Calculated properties

r2SCAN+rVV10 run on HfTi₂O₆ (I4₁/amd) finished: unit cell volume (36 atoms) = 438.8 Å³
PET-MAD-S 1.6+D3(BJ) (machine-learned potential) run on Bi₂Sb₂S₃Te₃ (P2/m) finished: unit cell volume = 297.0 Å³, number of atoms in the cell = 10
MS-PBEl run on Ba₂N₂Te (C2/m) finished: unit cell volume (10 atoms) = 287.3 Å³
r2SCAN meta-GGA run on K3MgP (P4/nmm) finished: unit cell volume = 430.5 Å³, number of atoms in the cell = 10
TM run on IrIn₆ (P4/mmm) finished: unit cell volume = 162.2 Å³, number of atoms in the cell = 7
DFT-LDA run on YScIn2N4 (P2/m) finished: unit cell volume (Z = 1) = 99.46 Å³, volume per atom = 12.43 Å³
SevenNet-0 (machine-learned potential) run on MoN (P63/mmc) finished: unit cell volume = 81.79 Å³, number of atoms in the cell = 8
r2SCAN meta-GGA run on Mg₂CuAl (P6₃/mmc) finished: unit cell volume (8 atoms) = 138.4 Å³
r2SCAN meta-GGA run on RbHf3N4 (R-3m) finished: unit cell volume (hexagonal axes) = 328.6 Å³, number of formula units Z = 3, volume per atom = 13.69 Å³
r2SCAN meta-GGA run on Zr4P3O (Cmmm) finished: unit cell volume = 271.1 Å³, number of atoms in the cell = 16
r2SCAN meta-GGA run on Ba₂Ir₃O₈ (R-3m) finished: unit cell volume (hexagonal axes) = 595.5 Å³, number of formula units Z = 3
DFT (PBEsol) run on HgScAu (Cmcm) finished: unit cell volume = 230.8 Å³, number of formula units Z = 4, volume per atom = 19.24 Å³